Calculations on Mn4Rh4IrSb (R3m) with r2SCAN+rVV10 yield a unit-cell volume (hexagonal axes, 30 atoms) of 431.4 Å³ and a volume per atom of 14.38 Å³.
With DFT-HSE06, we obtain for TaAsO5 (P4/n) a unit cell volume of 176.5 Å³ and a number of formula units Z of 2.
With DFT-r2SCAN, we obtain for CaNbN2 (R-3m) a volume of the unit cell (hexagonal axes) of 145.1 Å³ and a number of atoms in the cell of 12.
With PET-MAD-S 1.6+D3(BJ) (machine-learned potential), we obtain for Na8Se3S (Pm-3m) a unit cell volume of 292.7 Å³, a number of formula units Z of 1 and a volume per atom of 24.39 Å³.
Calculations on TiPdGe (Pnma) with DFT-r2SCAN yield a unit-cell volume (12 atoms) of 185.6 Å³.
Calculations on YAlO3 (yttrium orthoaluminate) (C2/m) with MACE-MPA-0+D3(BJ) (machine-learned potential) yield a cell volume V (Z = 4) of 224.0 Å³ and a volume per atom of 11.20 Å³.
Calculations on ZrTa2SnC2 (R-3m) with DFT-r2SCAN yield a unit cell volume (hexagonal axes, 36 atoms) of 544.0 Å³ and a volume per atom of 15.11 Å³.
Calculations on La2YbPb (P4/mmm) with DFT-r2SCAN yield a unit-cell volume of 127.8 Å³ and a number of formula units Z of 1.
Calculations on CuZn5Ga (C2/c) with DFT-r2SCAN yield a volume of the conventional unit cell of 423.6 Å³, a number of formula units Z of 4 and a volume per atom of 15.13 Å³.
Calculations on GeSb2Se2Te2 (I-4m2) with optB86b-vdW yield a unit cell volume of 413.5 Å³, a number of formula units Z of 2 and a volume per atom of 29.54 Å³.
With r2SCAN+rVV10, we obtain for Cs2SrBr2Cl2 (I4/mmm) a unit cell volume of 562.7 Å³, a number of atoms in the cell of 14 and a volume per atom of 40.19 Å³.
With DFT-PBEsol, we obtain for rocksalt cesium iodide a unit cell volume (8 atoms) of 446.9 Å³.
With PBE+D3(BJ), we obtain for GeSSe (P3m1) a unit cell volume of 123.5 Å³ and a number of formula units Z of 2.
Calculations on Cu2CoSnSe4 (I-42m) with DFT-PBE yield a cell volume (16 atoms) of 368.8 Å³.
Calculations on TaW4C5 (P6_3/mmc) with DFT-r2SCAN yield a cell volume V of 212.6 Å³ and a number of formula units Z of 2.
With DFT-PBEsol, we obtain for WGeSi2O8 (P3) a cell volume (12 atoms) of 216.3 Å³ and a volume per atom of 18.03 Å³.
Calculations on Zr2Sn (I4/mcm) with MS0 yield a volume of the unit cell of 271.7 Å³ and a number of atoms in the cell of 12.
With DFT-r2SCAN, we obtain for Zr5Sn3 (P6_3/mcm) a cell volume (16 atoms) of 364.6 Å³.
Calculations on YNbO4 (P21) with DFT-PBE yield a volume of the unit cell of 147.0 Å³, a number of atoms in the cell of 12 and a volume per atom of 12.25 Å³.
Calculations on AuSnF8 (Cm) with DFT-PBE yield a cell volume of 790.0 Å³, a number of formula units Z of 4 and a volume per atom of 19.75 Å³.
Calculations on PdCrO2 (R-3m) with SCAN yield a cell volume V (hexagonal axes) of 133.3 Å³ and a number of atoms in the cell of 12.
With DFT-r2SCAN, we obtain for Re14RuOs (Amm2) a unit-cell volume (Z = 2) of 466.2 Å³.
With DFT-r2SCAN, we obtain for NaSr4SiS4 (P-421m) a volume of the conventional unit cell of 2162 Å³ and a number of formula units Z of 8.
With r2SCAN+D4, we obtain for Hf5N4 (P-3m1) a conventional cell volume (9 atoms) of 115.1 Å³.